ZnBe$_3$Se$_4$ [P-43m]; HSE06; unit cell volume (Z = 1): 148.2 Å³
ZrCuZn$_2$ [F-43m]; r2SCAN; unit cell volume: 243.2 Å³; number of atoms in the cell: 16
Au$_6$GaSb$_2$ [C2/m]; r2SCAN; unit cell volume: 393.3 Å³; number of atoms in the cell: 18
Mg$_4$SSe$_2$Te [Pmm2]; WC; unit cell volume: 219.4 Å³; number of atoms in the cell: 8; volume per atom: 27.43 Å³
Hf$_3$Al$_3$C$_5$ [P6$_3$/mmc]; CHGNet 0.3.0 (machine-learned potential); unit cell volume (22 atoms): 264.6 Å³; volume per atom: 12.03 Å³
K$_2$TaNbO$_6$ [Fm-3m]; PBEsol; unit cell volume: 504.8 Å³; number of formula units Z: 4
AgBi4Te7 [P-3m1]; r2SCAN+rVV10; unit cell volume (Z = 1): 394.8 Å³; volume per atom: 32.90 Å³
NaBiSe$_2$ [R-3m]; PBE; unit cell volume (hexagonal axes): 331.2 Å³; number of atoms in the cell: 12
YMg$_{11}$Ni [C2/m]; r2SCAN; unit cell volume: 568.1 Å³; number of formula units Z: 2; volume per atom: 21.85 Å³
Rb$_2$ZrClI$_2$Br$_3$ [Fmm2]; PET-MAD-S 1.6 (machine-learned potential); unit cell volume (36 atoms): 1337 Å³; volume per atom: 37.14 Å³
TiCuAl$_2$ [P4/mmm]; EAM (force field) (remark: doubtful: it relaxed to a cell whose proportions differ from the given one's by over 8%); unit cell volume (Z = 1): 63.25 Å³
XeF$_2$ [I4/mmm]; LDA; unit cell volume (6 atoms): 111.3 Å³
monoclinic RbMo₂SbO₈ [P2/c, No. 13]; r2SCAN+rVV10; unit cell volume: 380.4 Å³; number of formula units Z: 2
W$_5$NbRh$_2$ [P-4m2]; PBEsol; unit cell volume: 123.6 Å³; number of atoms in the cell: 8
Al7Ga [Fm-3m]; PBE; unit cell volume: 535.7 Å³; number of formula units Z: 4
LiRuIn$_2$ [Fm-3m]; PET-MAD-S 1.6 (machine-learned potential); unit cell volume (Z = 4): 270.4 Å³